{"compound": "Y4NiZn", "space_group": "F-43m", "method": "DFT-r2SCAN", "EFG V_zz (Ni) [×10²¹ V/m²]": 7.77, "EFG asymmetry (Ni)": 0.00, "magnitude of the Ni quadrupole coupling constant [MHz]": 30.5, "highest pure quadrupole resonance frequency of nickel [MHz]": 15.2, "EFG V_zz (Zn) [×10²¹ V/m²]": 0.86, "EFG asymmetry (Zn)": 0.00}
{"compound": "La9In2Sn", "space_group": "P4/mmm", "method": "DFT-r2SCAN", "EFG V_zz (In) [×10²¹ V/m²]": -0.30, "EFG asymmetry (In)": 0.00, "magnitude of the In quadrupole coupling constant [MHz]": 5.58, "highest pure quadrupole resonance frequency of indium [MHz]": 0.929}
{"compound": "Cs3KMg2Cl8", "space_group": "P-3m1", "method": "r2SCAN+rVV10", "EFG V_zz (K) [×10²¹ V/m²]": -1.60, "EFG asymmetry (K)": 0.00, "magnitude of the K quadrupole coupling constant [MHz]": 2.33, "highest pure quadrupole resonance frequency of potassium [MHz]": 1.16, "EFG V_zz (Mg) [×10²¹ V/m²]": -1.18, "EFG asymmetry (Mg)": 0.00}
{"compound": "Cu3Al", "space_group": "I4/mmm", "method": "DFT-r2SCAN", "EFG V_zz (Al) [×10²¹ V/m²]": -0.05, "EFG asymmetry (Al)": 0.28, "magnitude of the Al quadrupole coupling constant [MHz]": 0.172, "highest pure quadrupole resonance frequency of aluminum [MHz]": 0.051}